Q: What does r2SCAN+rVV10 give for ordered CuGa0.5Al0.5Te2 (space group I-4)?
A: The C16 is -0.1 GPa.

Q: What does r2SCAN+rVV10 give for La3Y3ScSe8 (space group R-3m)?
A: The PDOS(EF) of lanthanum 5d orbitals per eV per atom of La is 0.72, the PDOS(EF) of lanthanum 4f orbitals per eV per atom of La is 0.18, the PDOS(EF) of yttrium 4d orbitals per eV per atom of Y is 0.59, the PDOS(EF) of scandium 3d orbitals per eV per atom of Sc is 1.40 and the PDOS(EF) of selenium 4p orbitals per eV per atom of Se is 0.061.

Task: estimate the r2SCAN meta-GGA result for Zr5SiSb3 (space group P63/mcm).
Answer: rigidity modulus 74.5 GPa, elastic modulus (E) 186 GPa, Poisson coefficient 0.25, ρ_calc 7.47 g/cc, bulk modulus 122 GPa and A^U 0.02

Q: What does r2SCAN+rVV10 give for CsRb2Cu3As2 (space group R-3m)?
A: The rigidity modulus is 12.7 GPa, the elastic modulus (E) is 32.9 GPa, the Poisson coefficient is 0.30, the ρ_calc is 4.94 g/cc, the bulk modulus is 26.8 GPa and the A^U is 1.6.

Task: estimate the r2SCAN+U result for Li12Mn2O9 (space group P1).
Answer: magnetisation μ0M 0.42 T

Task: estimate the r2SCAN+U+rVV10 shifted to the HSE06 gap result for Na5VCl8 (space group Cmmm).
Answer: refractive index n (λ → ∞) 1.64, electronic contribution to the dielectric constant 2.68, n at 589 nm 1.66, static electronic birefringence 0.048, refractive-index anisotropy at 589 nm 0.060 and Abbe number 32

Task: estimate the r2SCAN meta-GGA result for lonsdaleite Si.
Answer: total infrared absorption intensity 0.00 km/mol

Q: What does r2SCAN meta-GGA give for La2NS (space group C2/m)?
A: The average volume per atom is 22.3 Å³/atom.